Pt8In2P in P4/mmm / r2SCAN, harmonic / DFT (r2SCAN) vibrational entropy at T = 298 K 441 J/(mol K) / highest Γ-point phonon frequency without LO-TO splitting (r2SCAN) 320 cm^-1 / largest imaginary phonon frequency (r2SCAN, given as negative, 0 if none) 0 cm^-1 / r2SCAN-calculated lowest optical vibrational frequency at Γ (minus sign for imaginary modes) 44 cm^-1 / avg. phonon freq. (DFT, r2SCAN) 129 cm^-1 / zero-point energy (r2SCAN) 24.1 meV/atom